Calculated properties

crystal	space group	method	electron drift mobility in the PV cell [cm2/V·s]	hole mobility in the cell [cm2/V·s]
SrSnS3	Pnma	AMSET (on r2SCAN's bands)	24.8	13.3